First-principles data

Sr4Ag3Ge in Pmm2, #25 was studied in DFT (r2SCAN), where its g(EF) equals 0.64 per eV per atom.

ScZrCo2Al in Imm2, #44 was studied in DFT (r2SCAN), where its g(EF) equals 0.53 per eV per atom.

Zr3AuC in Cmcm was studied in DFT (r2SCAN), where its g(EF) equals 0.55 per eV per atom.

Within DFT (r2SCAN), YNiGaAl3 in Cmcm, #63 is found to have a g(EF) of 0.33 per eV per atom.

La12MgCo6 in Im-3, #204 was studied in DFT (r2SCAN), where its g(EF) equals 0.87 per eV per atom.

Within DFT (r2SCAN), Sr2PtAuAl4 in Amm2, #38 is found to have a g(EF) of 0.43 per eV per atom.

Within DFT (r2SCAN), PaSnN in P4/nmm, #129 is found to have a g(EF) of 0.76 per eV per atom.

Within DFT (r2SCAN), Y5ZrCu4 in P4/mmm, #123 is found to have a g(EF) of 0.64 per eV per atom.